DFT results

| Crystal | Space group | Method | Result |
|---|---|---|---|
| TaCCl4F4 | P1 | r2SCAN+rVV10 | volume of the unit cell 415.2 Å³; number of formula units Z 2; volume per atom 20.76 Å³ |
| AgBaF3 | Pm-3m | AM05 | volume of the unit cell 92.28 Å³; number of formula units Z 1 |
| Ga3Al2As2Sb3 | I-4m2 | r2SCAN meta-GGA | volume of the unit cell 529.9 Å³; number of atoms in the cell 20 |
| rubidium azide | R-3m | PET-OMAD-S (machine-learned potential) | volume of the unit cell (hexagonal axes) 277.2 Å³; number of formula units Z 3 |
| LaSc2NO2 | P-3m1 | MACE-MPA-0 (machine-learned potential) | volume of the unit cell (6 atoms) 78.70 Å³ |
| GaAlO3 | Cm | vdW-DF2 | volume of the unit cell 217.4 Å³; number of formula units Z 4 |
| Al32AsP31 | Pm | r2SCAN meta-GGA | volume of the unit cell 1325 Å³; number of formula units Z 1; volume per atom 20.71 Å³ |
| YIrGa5 | P4/mmm | DFT (PBEsol) | volume of the unit cell 124.5 Å³; number of atoms in the cell 7 |